When Cu3AsO4 (P-3m1) is calculated with r2SCAN meta-GGA, the cell volume (16 atoms) is 196.8 Å³ and the volume per atom is 12.30 Å³.